Simulation summary

crystal, space group, theory, real part of the dielectric function at 633 nm, imaginary part of the relative permittivity at 633 nm
rhombohedral Sc3HfRh4, R-3m, r2SCAN, -3.8, 11
rhombohedral HfZrN2, R-3m, r2SCAN, -16, 2.3